DFT results

[DFT-r2SCAN] Os on GaP(110): areal energy density of the interface = 1.56 J/m2
[DFT-r2SCAN] Ti5Ge3 on an InP (100) substrate: areal energy density of the interface = 0.10 J/m2
[DFT-r2SCAN] Tb on a 3C-SiC (100) substrate: areal energy density of the interface = 0.71 J/m2
[DFT-r2SCAN] RuB2 on a GaN (10-10) substrate: areal energy density of the interface = 1.66 J/m2